Computed values

NbTa2P (Cmcm, no. 63) / r2SCAN / bulk modulus K: 220 GPa